Calculations on VCl2·2H2O (C2/m) with HSE06 yield a maximum magnitude of the atomic-sphere moment μ(V) of 2.24 Bohr magnetons.
Calculations on BaF7MnV (C2/c) with HSE06 yield a maximum magnitude of the atomic-sphere moment μ(Mn) of 4.18 Bohr magnetons and a maximum magnitude of the atomic-sphere moment μ(V) of 1.59 Bohr magnetons.
With HSE06, we obtain for CrO10Si4Zn (P4/ncc) a maximum magnitude of the atomic-sphere moment μ(Cr) of 3.12 Bohr magnetons.
Calculations on Ba2FeV2O8(OH) (P21/m) with HSE06 yield a maximum magnitude of the atomic-sphere moment μ(Fe) of 4.07 Bohr magnetons.
Calculations on Na3Ag2SbO6 (C2/m) with HSE06 yield a maximum magnitude of the atomic-sphere moment μ(Ag) of 0.46 Bohr magnetons and a maximum magnitude of the atomic-sphere moment μ(O) of 0.23 Bohr magnetons.
Calculations on CaUO3 (Pmma) with HSE06 yield a maximum magnitude of the atomic-sphere moment μ(U) of 1.50 Bohr magnetons.
With HSE06, we obtain for Li2AlF6 (P42/mnm) a maximum magnitude of the atomic-sphere moment μ(F) of 0.22 Bohr magnetons.
Calculations on O10Pa4Th (R-3m) with HSE06 yield a maximum magnitude of the atomic-sphere moment μ(Pa) of 0.79 Bohr magnetons.
With HSE06, we obtain for F8MoPb2Rb (P2/m) a maximum magnitude of the atomic-sphere moment μ(Mo) of 1.76 Bohr magnetons.
With HSE06, we obtain for BaO20Ti11 (P-1) a maximum magnitude of the atomic-sphere moment μ(Ti) of 0.64 Bohr magnetons.
Calculations on Cl2Cu3H6MgO6 (P-3m1) with HSE06 yield a maximum magnitude of the atomic-sphere moment μ(Cu) of 0.76 Bohr magnetons.
Calculations on CrMo2O8Tl (Pnma) with HSE06 yield a maximum magnitude of the atomic-sphere moment μ(Cr) of 2.40 Bohr magnetons.
With HSE06, we obtain for CaFe2O24P6Ti2 (R3) a maximum magnitude of the atomic-sphere moment μ(Fe) of 4.04 Bohr magnetons.
With HSE06, we obtain for N6Na3TiU2 (C2/m) a maximum magnitude of the atomic-sphere moment μ(U) of 0.87 Bohr magnetons.
Calculations on AgO8S2Zn (C2/m) with HSE06 yield a maximum magnitude of the atomic-sphere moment μ(Ag) of 0.55 Bohr magnetons.
Calculations on Cl6HKRh (P1) with HSE06 yield a maximum magnitude of the atomic-sphere moment μ(Rh) of 0.57 Bohr magnetons.